DFT results

According to optB88-vdW, VTaSi in P4/nmm has a volume of the conventional unit cell (Z = 2) of 94.28 Å³.
According to r2SCAN0, GdAlO<sub>3</sub> perovskite has a cell volume of 204.0 Å³ and a number of formula units Z of 4.
At the PET-OMAD-S (machine-learned potential) level, Sr2Br3I in P-6m2 shows a volume of the unit cell of 285.9 Å³ and a number of formula units Z of 1.
At the optB86b-vdW level, tetragonal LaTiPt<sub>2</sub>Ga in I-4m2 shows a unit cell volume of 198.2 Å³, a number of formula units Z of 2 and a volume per atom of 19.82 Å³.
According to r2SCAN, monoclinic Mg<sub>3</sub>Co<sub>2</sub>O<sub>6</sub> in C2/m has a unit cell volume of 200.6 Å³ and a number of atoms in the cell of 22.
According to r2SCAN, cubic LiCaAuSn in F-43m has a unit-cell volume (16 atoms) of 326.4 Å³ and a volume per atom of 20.40 Å³.
At the r2SCAN level, cubic ZnSe in Fm-3m shows a cell volume V (Z = 4) of 150.3 Å³.
According to PET-MAD-S 1.6 (machine-learned potential), orthorhombic SrPd<sub>2</sub>Al in Pmmn has a unit cell volume of 176.7 Å³ and a number of atoms in the cell of 8.